BaSrMnO4 (space group Pna21) | r²SCAN (remark: another spin order may be lower) | magnetic moment: 3.00 μB/formula unit
PtCu6 (space group R-3m) | r²SCAN | magnetic moment: 0.00 μB/formula unit
InGa3N4 (space group P-43m) | r²SCAN | magnetic moment: 0.00 μB/formula unit
Co3Ni2Al4Si2 (space group Immm) | r²SCAN (remark: the magnetic order is undecided) | magnetic moment: 0.00 μB/formula unit
B20 CoGe | PBEsol | magnetic moment: 0.00 μB/formula unit
Fe3Pt12Al (space group P4/mmm) | PBEsol (remark: not the ground state) | magnetic moment: 12.89 μB/formula unit
Rb3NaBe2F8 (space group P-3m1) | HSE06 | magnetic moment: 0.00 μB/formula unit
Co2PtS3 (space group I4/mmm) | r2SCAN+rVV10 | magnetic moment: 0.00 μB/formula unit
Ca5CAs2 (space group P-1) | r2SCAN+rVV10 | magnetic moment: 0.00 μB/formula unit
LaBO3 (space group R3m) | HSE06 | magnetic moment: 0.00 μB/formula unit
cubic perovskite SrVO3 | r2SCAN+U | magnetic moment: 1.0 μB/formula unit
BaSrCa2Cu (space group P4/mmm) | r²SCAN | magnetic moment: 0.16 μB/formula unit